Calculated properties

a-Si0.64Ca0.26B0.1O0.863N0.552
functional: DFT-r2SCAN
remark: a learned potential made the glass
static dielectric constant: 8.286

Si2Se3S [C2]
functional: DFT-PBEsol
volume per atom: 24.5 Å^3/atom

3R-MoTe2, Mo antisite on the Te site, 3a (0, 0, 0.42), allowed μi giving the lowest defect ΔHf
functional: r2SCAN+rVV10 with HSE06 band edges
remark: further charges may be stable
defect formation energy ΔHD,q (q = +2, EF = EV): 3.35 eV
defect formation energy ΔHD,q (q = +1, EF = EV): 3.55 eV
defect formation energy ΔHD,q (q = 0, EF = EV): 3.92 eV
defect formation energy ΔHD,q (q = -1, EF = EV): 4.68 eV

NiSi2Zr [Immm, No. 71]
functional: DFT-r2SCAN
volume-normalized absorption cross section of a small nanosphere in water (400–700 nm): 12 μm²/μm³
volume-normalized absorption cross section of a small nanosphere in water (700–1350 nm): 4.8 μm²/μm³

B2Rh6Sn5 [P-62m, No. 189], electrons
functional: r2SCAN+SOC
remark: The undoped crystal's own electrons and holes change the coefficient by 10 μV/K or more up to 10²¹ per cm³ at 300 K, up to 10²¹ at 600 K and up to 10²¹ at 900 K, and the second set's often at heavier doping and lower temperature too. Those values, of which some even have their sign reversed, hang on the overlap, and on giving electrons and holes the same relaxation time. r2SCAN can close a real gap. HSE06 gives these bands no gap
S (300 K, doping 1e+18 cm⁻³): 3 μV K⁻¹
S (300 K, doping 1e+19 cm⁻³): 3 μV K⁻¹
S (300 K, doping 1e+20 cm⁻³): 3 μV K⁻¹
S (300 K, doping 1e+21 cm⁻³): -3 μV K⁻¹

Ag2MgS4Sn [P-42m, No. 111], under biaxial strain of -3% in the (001) plane
functional: DFT-HSE06
volume per atom: 23.5 Å^3/atom

F6KTlZr [P-31c, No. 163]
functional: DFT-HSE06
calculated electronic band gap: 6.05 eV

HfS3 [Cmcm, No. 63], Cl-on-S substitution, Wyckoff 4c, x = 0, y = 0.72, z = 0.25, in the chemical potential limit that most favors the defect
functional: r2SCAN+rVV10 with HSE06 band edges
defect formation energy with EF halfway between the VBM and CBM: 0.80 eV

Ba2GaGePt6 [R-3m, No. 166]
functional: DFT-r2SCAN
volume-normalized absorption cross section of a small nanosphere in water (400–700 nm): 16 μm²/μm³
volume-normalized absorption cross section of a small nanosphere in water (700–1350 nm): 5.7 μm²/μm³

La2RuY [Pnma, No. 62]
functional: DFT-r2SCAN
La 5d electron count per atom (filled states): 2.3
occupied La 5d band center relative to the Fermi level: -1.60 eV
La 4f electron count per atom (filled states): 0.2
occupied La 4f band center relative to the Fermi level: -1.53 eV
Y 4d electron count per atom (filled states): 1.8
occupied Y 4d band center relative to the Fermi level: -1.43 eV

moganite (O2Si), Li interstitial
functional: r2SCAN with HSE06 band edges
remark: further charges may be stable
0–0 transition energy for hole capture starting from charge state 0: 6.32 eV
dFC (hole capture, initial charge state 0): 3.05 eV
average phonon energy for hole capture in charge state 0: 69 meV
lower-bound estimate of the Huang–Rhys parameter S for hole trapping in charge state 0: 44.5
classical nonradiative hole-trapping barrier (defect charge 0 before capture): 0.88 eV
luminescence peak if a centre of charge 0 captures a hole radiatively: 3.27 eV

Os2GeSi2 [Pbcn]
functional: DFT-PBEsol
net spin moment: 0.00 μB per atom

YNi4Si [Cmmm]
functional: DFT-r2SCAN
ħω_p: 4.4 eV
rms electron speed at EF: 0.42 ×10⁶ m/s
ω_log: 21 meV
root-mean-square phonon energy ħω_2 weighted by electron–phonon coupling: 24 meV
electron-phonon coupling constant λ times mean square phonon energy: 160 meV²
phonon energy at which the cumulative electron-phonon coupling λ(ω) reaches half its total: 20 meV

Al8ScZr3 [P3m1, No. 156]
functional: DFT-r2SCAN
DOS at EF: 0.45 per eV per atom

Cl2I2K6S [C2/m, No. 12]
functional: r2SCAN+rVV10
effective mass of holes at 5° to the c-axis: 20 m_e

Na2TiF6 [P321]
functional: DFT-r2SCAN
NN Ti–F separation: 1.87 Å
NN Na–F separation: 2.21 Å

Cl8NaNi2Rb [R-3, No. 148]
functional: r2SCAN+U+rVV10
ab-plane hole mass: 4.7 m_e
effective mass of holes in the c direction: 15 m_e

Co10V2Y [Immm, No. 71]
functional: r2SCAN+SOC
magnetocrystalline anisotropy constant: 0.77 MJ/m³
magnetic anisotropy energy (MAE): 0.078 meV per magnetic atom
μ₀H_a: 1.8 T
magnetic hardness parameter: 0.91
BH_max limit: 234 kJ/m³
spin-only saturation magnetization μ₀M_s: 1.08 T
measured: Co10V2Y (ThMn12 type, I4/mmm): saturation moment per atom = 0.54 μB (average per 3d transition metal atom)

Au2CrPt9 [P4/mmm, No. 123]
functional: HISS
calculated electronic band gap: 0.00 eV

CuGe2Ta [P4/nmm, No. 129]
functional: DFT-r2SCAN
CIELAB lightness L*: 79
a*: 1
b* (CIELAB color): 1
C* value in CIELAB color space: 1

B2GaO6Sr [R-3, No. 148], under biaxial strain of +0.5% in the (0001) plane
functional: DFT-PBEsol
remark: without LO-TO splitting
maximum zone-center phonon frequency (no LO-TO splitting): 1217 1/cm

Si2SnY5 [I4/mcm, No. 140]
functional: DFT-r2SCAN
N(EF) including spin-orbit coupling: 0.67 per eV per atom

Sr3MgPt3 [Cmcm]
functional: DFT-r2SCAN
N(EF) including spin-orbit coupling: 0.41 per eV per atom

Ag2O4Te [C2/m, No. 12], 600 K
functional: DFT-r2SCAN
median phonon group velocity (heat-carrying modes, minimum-κ direction): 1.4 km s⁻¹
median relaxation time of heat-carrying phonons along the lowest-κ direction: 2.9 ps